First-principles data

According to r²SCAN+U fit to orders, LiNi₂FeO₄ (#65) (transition: Curie) has a paramagnetic Curie temperature θp by total-energy mapping of magnetic orders of 8 K.